Simulation summary

Q: What does r²SCAN+rVV10 give for ferric iodate in #173?
A: The ρ is 5.13 g cm⁻³, the E_hull (compound itself excluded from the hull) is -34 meV atom⁻¹ and the cohesive energy per atom is 3.29 eV atom⁻¹.
When Fe(IO3)3 (phase not stated) is measured, the density is 4.8 g/cm³ (293 K).

Task: estimate the r2SCAN meta-GGA result for indium orthoarsenate in #82.
Answer: average volume per atom 18.9 Å^3/atom